DFT results

Compound; Space group; Method; Result
Fr2H2Se; C2/c; r2SCAN+rVV10; "mean Bader charge (Fr) 0.75 e; mean Bader charge (H) -0.02 e; mean Bader charge (Se) -1.45 e"
triclinic C₇H₅CuN₅O₃; P1̄; r2SCAN+rVV10; "mean Bader charge (Cu) 1.24 e; mean Bader charge (C) 1.09 e; mean Bader charge (O) -1.23 e; mean Bader charge (N) -1.39 e; mean Bader charge (H) 0.35 e"